Calculated properties

[OFR2] Be4Te3O (P-43m): unit cell volume = 140.7 Å³, number of atoms in the cell = 8
[SG4] Pb4SnSe5 (R-3m): unit-cell volume (hexagonal axes, 30 atoms) = 832.5 Å³
[r2SCAN] Sc3CoRu2 (Cmmm): conventional cell volume = 193.1 Å³, number of atoms in the cell = 12, volume per atom = 16.09 Å³
[r2SCAN] NiPd3Zn (P4/nmm): volume of the unit cell = 273.8 Å³, number of atoms in the cell = 20, volume per atom = 13.69 Å³
[CHGNet 0.3.0 (machine-learned potential)] Ni3Fe (I4/mmm): unit-cell volume (Z = 2) = 87.61 Å³
[PBE] alpha-quartz-type BAsO4: cell volume V = 196.0 Å³, number of atoms in the cell = 18, volume per atom = 10.89 Å³
[r2SCAN] K3SbBr6 (Fm-3m): volume of the unit cell (Z = 4) = 1606 Å³
[r²SCAN+rVV10] 1T-PtSe2 (P-3m1): unit cell volume (Z = 1) = 63.48 Å³
[r²SCAN+U+rVV10] CsCoO2 (I-42d): conventional cell volume (Z = 4) = 280.2 Å³, volume per atom = 17.51 Å³
[PBEsol] KBiSe2 (R3m): unit cell volume (hexagonal axes, Z = 3) = 358.5 Å³
[r2SCAN] LaY2Ni (Pnma): unit cell volume = 449.8 Å³, number of atoms in the cell = 16, volume per atom = 28.11 Å³
[PBE] Si4GeC3 (P-43m): volume of the unit cell = 102.8 Å³, number of formula units Z = 1
[PBEsol] rock-salt ScSe (Fm-3m): unit cell volume = 157.1 Å³, number of atoms in the cell = 8, volume per atom = 19.63 Å³
[GFN1-xTB (tight binding)] NbW2SSe5 (Cm): volume of the unit cell = 321.7 Å³, number of atoms in the cell = 18
[HSE06] Ba3SeO6 (C2/m): volume of the unit cell (20 atoms) = 313.8 Å³
[r²SCAN+rVV10] Ba3(BO3)P (P6_3/mmc): volume of the conventional unit cell (Z = 2) = 352.6 Å³
[PBE] SiC (Imm2): unit cell volume (36 atoms) = 385.2 Å³
[MACE-MPA-0 (machine-learned potential)] CsAcTeSe (R3m): unit cell volume (hexagonal axes) = 524.2 Å³, number of formula units Z = 3
[r2SCAN] NaHg2O2I (P6222): unit cell volume = 392.4 Å³, number of atoms in the cell = 18
[r2SCAN] FeGe2As (R3m): volume of the conventional unit cell (hexagonal axes) = 268.4 Å³, number of atoms in the cell = 12
[MS0] MoP (P-6m2): unit cell volume = 28.66 Å³, number of formula units Z = 1
[PBEsol] NbPd2 (Immm): unit cell volume (Z = 2) = 91.42 Å³
[r2SCAN] Sr2PdTiO6 (I4/m): unit cell volume (Z = 2) = 239.4 Å³, volume per atom = 11.97 Å³
[MACE-MPA-0 (machine-learned potential)] Ge5Si7 (P3m1): cell volume V = 259.4 Å³, number of formula units Z = 1, volume per atom = 21.62 Å³
[r²SCAN+rVV10] KNiRu2As3 (Immm): volume of the unit cell = 611.8 Å³, number of atoms in the cell = 28
[r2SCAN] CaNi9Si2 (I4_1/amd): unit cell volume = 574.6 Å³, number of formula units Z = 4
[PBE] TcN (Pm-3m): unit cell volume = 65.52 Å³, number of atoms in the cell = 6
[r2SCAN] fcc Hg (Fm-3m): unit-cell volume = 110.1 Å³, number of atoms in the cell = 4, volume per atom = 27.53 Å³
[MACE-MPA-0 (machine-learned potential)] Ga2SiSe (Fdd2): unit cell volume (32 atoms) = 754.8 Å³, volume per atom = 23.59 Å³
[rVV10] C6H4F4Cl2N2 (P-1): conventional cell volume (18 atoms) = 227.5 Å³, volume per atom = 12.64 Å³
[HSE06] Ru3CuAl2 (P4/mmm): conventional cell volume (Z = 1) = 77.82 Å³, volume per atom = 12.97 Å³
[r²SCAN+rVV10] Cu3SiTe4 (I-42m): unit cell volume = 404.0 Å³, number of atoms in the cell = 16, volume per atom = 25.25 Å³